When NaPuF4 in P-6 is calculated with r2SCAN, the cell volume V (18 atoms) is 241.2 Å³. We ran r2SCAN on CoVS3 in P21/m and found that its unit-cell volume (Z = 2) is 151.2 Å³. We ran AM05 on I5TlZn2 in C2 and found that its conventional cell volume (Z = 2) is 713.1 Å³. We ran r2SCAN+D3(BJ) on AlGa2In3P6 in C2 and found that its unit cell volume (Z = 2) is 542.8 Å³.